Compound & Symmetry & Theory & Remark & Result \\
\hline
NaB₃Se₅ & Pna2₁ & r²SCAN & - & magnetic moment per formula unit 0.00 μB \\
Li₂Cu₂HgZnSnSiS₈ & P2 & r²SCAN & - & net magnetic moment 0.00 μB per formula unit \\
CsCl-type TiFe & - & r²SCAN+D4 & - & total magnetic moment 0.00 μB/formula unit \\
TiAgZn & P4/nmm & r²SCAN & - & net magnetic moment 0.00 μB per formula unit \\
NaFeCr₂O₈ & C2/m & GGA-PBEsol & other calculations of this phase find no net moment & total spin moment per formula unit 5.00 μB \\
BaFe₂Si₂O₈ & P321 & r²SCAN+U & - & net moment per formula unit 0.00 μB \\
LiRu₃Al₄ & Pmmm & LDA & - & total spin moment 0.00 μB/formula unit \\
Cr₃Ir₇ & C2/m & r²SCAN & - & magnetic moment 0.00 μB per formula unit \\